Computed values

Al3GeRu4 (space group Pmmm) was studied in r2SCAN meta-GGA, where its maximum ρλ over the transport axes equals 8.33 ×10⁻¹⁶ Ω m².